Simulation summary

compound  space group  theory  result
Ta3B2S  P63/mmc  r²SCAN  energy above the ground-state hull 95 meV atom⁻¹; cohesive energy 7.38 eV/atom; N(E$_{F}$) 0.25 per eV per atom; bare electronic specific heat coefficient γ 3.48 mJ/(mol K²); crystal density 12.36 g/cc; formation energy per atom including spin-orbit coupling -0.841 eV/atom
CuIrO$_{4}$Zn  Imma, orthorhombic  r²SCAN+U  energy above the ground-state hull 77 meV atom⁻¹; N(E$_{F}$) 0.09 per eV per atom; bare electronic specific heat coefficient γ 1.54 mJ/(mol K²); crystal density 8.23 g/cc; formation energy per atom including spin-orbit coupling -1.114 eV/atom